DFT results

r2SCAN meta-GGA gives orthorhombic Sr₂ZnAl₃ (Pmm2, No. 25) a NN Zn–Al separation of 2.65 Å, an Al–Al nearest-neighbor distance of 2.69 Å, a NN Sr–Al separation of 3.37 Å and a NN Sr–Zn separation of 3.38 Å.
r2SCAN meta-GGA predicts that monoclinic Pd₂Cl₅F₃ (Cm, No. 8) (-3.6% biaxial strain parallel to (001)) (remark: without LO-TO splitting) has a highest phonon wavenumber at q = 0 (without LO–TO splitting) of 628 cm^-1.
r2SCAN meta-GGA predicts that trigonal Ba₃ZnTe₂O₉ (P3̄m1, No. 164) has a volume-normalized absorption cross section of a small nanosphere in water (400–700 nm) of 5.9 μm²/μm³ and a volume-normalized absorption cross section of a small nanosphere in water (700–1350 nm) of 18 μm²/μm³.
r²SCAN+rVV10 gives monoclinic CuAuSe₂ (C2/m, No. 12) a number of 3d electrons per copper atom in filled states of 9.5, an EF-referenced center of mass of the occupied Cu 3d partial DOS of -3.25 eV, a number of 5d electrons per gold atom in filled states of 9.6, an EF-referenced center of mass of the occupied Au 5d partial DOS of -3.67 eV, a number of 4p electrons per selenium atom in filled states of 4.5 and an EF-referenced center of mass of the occupied Se 4p partial DOS of -3.65 eV.